Within DFT (r2SCAN), Heusler TbAu₂In is found to have a mean Bader charge on terbium atoms of 1.68 e, a mean Bader charge on gold atoms of -1.05 e and a mean Bader charge on indium atoms of 0.42 e.
Sr₈RhAgAu₂ (P2/m) was studied in DFT (r2SCAN), where its NN Sr–Rh separation equals 2.95 Å, its NN Sr–Au separation equals 3.12 Å and its NN Sr–Ag separation equals 3.18 Å.
Within r2SCAN with HSE06 band edges, a missing Sr atom in Sr₂BN₂F (Pnma) (4c position, (x, y, z) = (0.18, 0.25, 0.52)) (remark: further charges may be stable) is found to have a number of unpaired electrons per defect of charge -1 of 1 and a number of unpaired electrons per defect of charge -2 of 0.00.
HgUO₄ (Cmmm) was studied in hybrid DFT (HSE06), where its theoretical direct band gap equals 3.81 eV.
Within DFT (r2SCAN), Mn2InCr3Se8 (R-3m) (at 300 K) is found to have an ω at 50% κ_ph accumulation (100 nm grains) of 54 1/cm and an ω at 90% κ_ph accumulation (100 nm grains) of 135 1/cm.
Within r2SCAN+rVV10, C13H21NO2 (P-1) is found to have an E_above_hull of 86 meV per atom, an E_coh of 4.57 eV atom⁻¹ and a density of 1.24 g/cc.
Within hybrid DFT (HSE06), RuMo2Se4 (P-1) is found to have a theoretical direct band gap of 1.07 eV and a theoretical E_gap with SO coupling of 0.99 eV. As measured, RuMo2Se4 (Chevrel phase, R-3) has a band gap of 1.3 eV.
GdFe4Al8 (I4/mmm) was studied in DFT (r2SCAN), where its formation energy per atom equals -0.37 eV atom⁻¹.